When Sn4AsS2Cl in Pm is calculated with LDA, the volume of the conventional unit cell is 192.1 Å³ and the number of atoms in the cell is 8.
When B2NP in R3m is calculated with PBEsol, the unit cell volume (hexagonal axes) is 104.5 Å³ and the number of formula units Z is 3.
We ran r²SCAN on Mo3W2V2 in C2/m and found that its volume of the conventional unit cell is 210.1 Å³ and its number of atoms in the cell is 14.
When Y2La4C3Se3 in C2/m is calculated with HSE06, the unit cell volume (Z = 2) is 555.5 Å³.
We ran PBEsol on PtPd3Ta4 in Fmm2 and found that its conventional cell volume is 507.1 Å³ and its number of atoms in the cell is 32.
When ZnCd2Se3 in Imm2 is calculated with r²SCAN, the unit cell volume is 319.8 Å³ and the number of formula units Z is 2.
We ran r2SCAN+U on Mo19O49 in P1 and found that its unit cell volume (Z = 1) is 1205 Å³.
When MoTaW12 in P-1 is calculated with EAM (force field), the cell volume is 223.7 Å³ and the number of formula units Z is 1.
When Sc2TeSe2 in Immm is calculated with HSE06+D3, the cell volume (10 atoms) is 251.8 Å³.
We ran r²SCAN on AlInV6 in Pm-3 and found that its unit cell volume is 120.8 Å³ and its number of formula units Z is 1.
We ran r2SCAN+rVV10 on CrK2Cl4 in Cmce and found that its volume of the unit cell is 745.1 Å³ and its number of atoms in the cell is 28.
When BaSrLa4Be2O10 in P21 is calculated with r²SCAN, the volume of the conventional unit cell is 491.8 Å³ and the number of formula units Z is 2.
We ran LDA on PdCrOSe in Cm and found that its unit cell volume (8 atoms) is 107.9 Å³.
We ran PBE+D3(BJ) on Bi2Sb4SeTe8 in Cm and found that its cell volume V is 949.3 Å³ and its number of formula units Z is 2.
When In2MgI6 in R3 is calculated with r2SCAN+rVV10, the volume of the unit cell (hexagonal axes, 27 atoms) is 1081 Å³.
We ran r2SCAN+U on Ti3ScO6 in P1 and found that its volume of the conventional unit cell is 110.4 Å³, its number of formula units Z is 1 and its volume per atom is 11.04 Å³.